First-principles data

rhombohedral Rb2Cd2W3O12 in R3 | r2SCAN | high-frequency relative permittivity 2.87 | lowest optical phonon frequency ω_opt(Γ) 30 cm⁻¹ | highest optical phonon frequency for q → 0 including the nonanalytic term 977 cm⁻¹
tetragonal K3VO4 in I-42m | r2SCAN | high-frequency relative permittivity 2.62 | lowest optical phonon frequency ω_opt(Γ) 16 cm⁻¹ | highest optical phonon frequency for q → 0 including the nonanalytic term 867 cm⁻¹ | mean infrared-active phonon frequency 17 cm⁻¹
monoclinic BeAsP in P2_1 | HSE06 | high-frequency relative permittivity 8.14 | lowest optical phonon frequency ω_opt(Γ) 145 cm⁻¹ | highest optical phonon frequency for q → 0 including the nonanalytic term 641 cm⁻¹
LiPaN2 in I41/amd | r2SCAN | high-frequency relative permittivity 7.52 | lowest optical phonon frequency ω_opt(Γ) 129 cm⁻¹ | highest optical phonon frequency for q → 0 including the nonanalytic term 735 cm⁻¹
orthorhombic RbHClF in Ima2 | r2SCAN | high-frequency relative permittivity 2.15 | lowest optical phonon frequency ω_opt(Γ) 43 cm⁻¹ | highest optical phonon frequency for q → 0 including the nonanalytic term 2685 cm⁻¹ | mean infrared-active phonon frequency 69 cm⁻¹
α-LiNbWO6 | r2SCAN | high-frequency relative permittivity 4.97 | lowest optical phonon frequency ω_opt(Γ) 45 cm⁻¹ | highest optical phonon frequency for q → 0 including the nonanalytic term 980 cm⁻¹
monoclinic Li4Ge3Te6 in C2 | r2SCAN | high-frequency relative permittivity 10.12
monoclinic ordered W0.5Mo0.5O3 in Pc | r2SCAN | high-frequency relative permittivity 5.63
Li2MgGeO4 in P2/c | r2SCAN | high-frequency relative permittivity 3.28 | lowest optical phonon frequency ω_opt(Γ) 149 cm⁻¹ | highest optical phonon frequency for q → 0 including the nonanalytic term 773 cm⁻¹ | ω_min of the polar optical modes 149 cm⁻¹ | birefringence Δn at zero frequency 1.49
hexagonal WPo3O9 in P6_3 | r2SCAN | high-frequency relative permittivity 6.68
monoclinic NaMgBO3 in C2/c | PBEsol | high-frequency relative permittivity 2.77 | lowest optical phonon frequency ω_opt(Γ) 63 cm⁻¹ | highest optical phonon frequency for q → 0 including the nonanalytic term 1389 cm⁻¹ | dielectric factor 1/ε∞ − 1/ε0 in the Fröhlich coupling 0.243
tetragonal BaCuCl in P4/nmm | r2SCAN | high-frequency relative permittivity 6.45 | lowest optical phonon frequency ω_opt(Γ) -6 cm⁻¹ | highest optical phonon frequency for q → 0 including the nonanalytic term 217 cm⁻¹
KCl2F in R3m | HSE06 | high-frequency relative permittivity 2.17 | lowest optical phonon frequency ω_opt(Γ) 49 cm⁻¹ | highest optical phonon frequency for q → 0 including the nonanalytic term 477 cm⁻¹
K2SnS3 in Cmc21 | r2SCAN | high-frequency relative permittivity 3.94
orthorhombic Rb2ZrSe3 in Cmcm | r2SCAN | high-frequency relative permittivity 4.58
orthorhombic ordered Ba0.5Sr0.5HfO3 in Imm2 | r2SCAN | high-frequency relative permittivity 4.21 | lowest optical phonon frequency ω_opt(Γ) 24 cm⁻¹ | highest optical phonon frequency for q → 0 including the nonanalytic term 817 cm⁻¹ | mean infrared-active phonon frequency 33 cm⁻¹
monoclinic ScOF in P2_1/c | r2SCAN | high-frequency relative permittivity 3.51 | wavenumber of the softest optical phonon 88 cm⁻¹ | highest optical phonon frequency for q → 0 including the nonanalytic term 733 cm⁻¹ | highest principal index of refraction 1.94 | maximum principal value of the scandium Born effective charge tensor 3.98 e
rhombohedral TlC4N3 in R-3c | r2SCAN | high-frequency relative permittivity 3.34 | lowest optical phonon frequency ω_opt(Γ) 36 cm⁻¹ | highest optical phonon frequency for q → 0 including the nonanalytic term 2268 cm⁻¹
Mg3SbN in Pm-3m | r2SCAN | high-frequency relative permittivity 10.37 | lowest optical phonon frequency ω_opt(Γ) 156 cm⁻¹ | highest optical phonon frequency for q → 0 including the nonanalytic term 531 cm⁻¹
OsTeS in P213 | r2SCAN | high-frequency relative permittivity 15.31 | lowest optical phonon frequency ω_opt(Γ) 112 cm⁻¹ | highest optical phonon frequency for q → 0 including the nonanalytic term 355 cm⁻¹
monoclinic AuVO3 in C2/m | r2SCAN | high-frequency relative permittivity 6.50
triclinic ZnMoO4 in P-1 | r2SCAN | high-frequency relative permittivity 3.55 | lowest optical phonon frequency ω_opt(Γ) 53 cm⁻¹ | highest optical phonon frequency for q → 0 including the nonanalytic term 1004 cm⁻¹ | mean infrared-active phonon frequency 191 cm⁻¹ | ionic contribution to the static dielectric constant 5.0
LaCuOS in P4/nmm | r2SCAN | high-frequency relative permittivity 6.70
orthorhombic RbNaHfF6 in Pna2_1 | r2SCAN | high-frequency relative permittivity 1.96 | lowest optical phonon frequency ω_opt(Γ) 36 cm⁻¹ | highest optical phonon frequency for q → 0 including the nonanalytic term 593 cm⁻¹